[r2SCAN meta-GGA] SrCo2As2 (I4/mmm): highest magnetic moment on any atom = 1.07 Bohr magnetons, magnetisation μ0M = 0.00 T, magnitude of the spin polarization at the Fermi level = 0.00 %, magnetic energy difference ΔE = E_other − EFM (lowest-energy other order) = -5 meV per magnetic atom
[r2SCAN+rVV10] PbVO3Cl (Pnma), at 300 K: lattice thermal conductivity along the a axis within a single 100 nm grain = 0.61 W/(m·K), lattice thermal conductivity κL of an individual 100 nm crystallite along the b axis = 4.0 W/(m·K), intragranular κ_lat along the c axis (grain size 100 nm) = 0.71 W/(m·K)
[r2SCAN meta-GGA] Rh2Si/Si(001), with S segregation: interfacial energy γ = 0.33 J m⁻²
[r2SCAN+rVV10] Bi2O3(010) (P2_1/c) deposited on MoSe2(0001) (P6_3/mmc): interface separation energy = 0.28 J m⁻², shortest film–substrate distance = 3.12 Å, potential step due to the interface dipole = -0.14 eV